Calculations on PdTeO₃ in C2/m, #12 with r²SCAN+rVV10 yield an exfoliation energy of 30.9 meV/Å², an exfoliation energy of 72 meV/atom, a layer ionisation energy of 3.73 eV and a layer electron affinity of 3.64 eV.
With r²SCAN shifted to the HSE06 gap with spin–orbit coupling, we obtain for LiBaBiS₃ in Pnma, #62 a refractive index at 589 nm (along a) of 3.50, a refractive index at 589 nm (along b) of 3.36 and a refractive index at 589 nm (along c) of 3.05.
Calculations on MnMoN₂ in Pbcm, #57 with r²SCAN yield a highest mode slope of 2.4 cm-1/GPa, a highest mode Gruneisen parameter of 0.88, a least Gruneisen parameter of modes from 50 cm-1 of 0.59 and a bulk modulus of 252 GPa.
With r²SCAN+rVV10, we obtain for Ru (101̄1)/Au (111) a work of separation of 3.45 J/m², a shortest distance across of 2.68 Å and a contact potential of -0.17 eV.
Calculations on BaCuP in P63/mmc with optB88-vdW (remark: without LO-TO splitting) yield a highest zone-center phonon of 229 cm⁻¹.
Calculations on p-type conduction in K₃AlO₃ in C2/m, #12 with r²SCAN with spin–orbit coupling (remark: The holes are so heavy that they may hop rather than move in bands, which the calculation assumes) yield a Seebeck coefficient at 300 K (doping 1e+18 per cm³) of 786 μV/K, a Seebeck coefficient at 300 K (doping 1e+19 per cm³) of 588 μV/K, a Seebeck coefficient at 300 K (doping 1e+20 per cm³) of 390 μV/K and a Seebeck coefficient at 300 K (doping 1e+21 per cm³) of 195 μV/K.
Calculations on TaVSi2As2 in P4mm (+2.4% biaxial strain in the (110) plane) with PET-OMAD-S (machine-learned potential) yield a volume of 15.6 Å³ per atom.
With r²SCAN, we obtain for a pair of Cu_Y and Y_Cu antisite defects in YCu₂O₄ in C2/c, #15 (charge: 0) an energy to exchange two nearby atoms of 3.36 eV.
With r²SCAN, we obtain for BaPd2As2 in P4/mmm a nearest neighbours (Pd–As) of 2.56 Å and a nearest neighbours (Ba–As) of 3.48 Å.
With r²SCAN+rVV10, we obtain for glassy Ag₀.₀₇Sb₀.₃₅Se₀.₅₈ (remark: a learned potential made the glass; this method failed its lab check; its conductivities tend to be low) a Allen-Feldman thermal conductivity (600 K) of 0.187 W/(m K).
With r²SCAN, we obtain for Ba₂Au₄Ge₃Si in P4̄m2, #115 an electrons per atom (filled shells, Ge 4p) of 3.2, a band centre from the Fermi level (filled shells, Ge 4p) of -2.98 eV, an electrons per atom (filled shells, Si 3p) of 3.1 and a band centre from the Fermi level (filled shells, Si 3p) of -3.14 eV.
Calculations on a (101) slab of Pd₃Si₂ in P2₁/m, #11 with r²SCAN yield a work function of 4.95 eV.